{"formula": "Pb2ZrTiO6 (lead zirconium titanium oxide)", "sg": "No. 160", "case": "Ta replacing Pb, site 3a at 0 0 0, in the growth that favours it most", "xc": "r²SCAN with HSE06 band edges", "remark": "further charges may be stable", "formation energy with Fermi level in mid gap [eV]": 2.56}
{"formula": "PdSeO3", "sg": "C2/m", "case": "Nd on Pd's site, in equilibrium with the phases into which the crystal would decompose", "xc": "r²SCAN+rVV10 with HSE06 band edges", "remark": "further charges may be stable", "formation energy with Fermi level in mid gap [eV]": 2.42}
{"formula": "Mg3HgS4 (magnesium mercury sulfide)", "sg": "No. 215", "case": "Mg vacancy, in the growth that favours it most", "xc": "r²SCAN with HSE06 band edges", "remark": "further charges may be stable", "formation energy with Fermi level in mid gap [eV]": 2.24}
{"formula": "Ga2SrGe2O8", "sg": "No. 14", "case": "Co replacing Ga, site 4e at 0.43 0.08 0.73, in the growth that favours it most", "xc": "r²SCAN with HSE06 band edges", "remark": "further charges may be stable", "formation energy with Fermi level in mid gap [eV]": 0.74}
{"formula": "BaAg2S2", "sg": "P-3m1", "case": "interstitial Ag, in the growth that favours it most", "xc": "r²SCAN with HSE06 band edges", "formation energy with Fermi level in mid gap [eV]": 0.55}
{"formula": "InAlSb2", "sg": "P-4m2", "case": "O on Sb's site, in the growth that favours it most", "xc": "r²SCAN+rVV10 with HSE06 band edges", "formation energy with Fermi level in mid gap [eV]": 2.72}
{"formula": "ZnSnSb2 (zinc tin antimonide)", "sg": "No. 122", "case": "C replacing Sb, in the growth that favours it most", "xc": "r²SCAN+rVV10 with HSE06 band edges", "formation energy with Fermi level in mid gap [eV]": 2.61}
{"formula": "Sr3TeS2", "sg": "No. 71", "case": "interstitial Sr, in the growth that favours it most", "xc": "r²SCAN+rVV10 with HSE06 band edges", "remark": "further charges may be stable", "formation energy with Fermi level in mid gap [eV]": 1.61}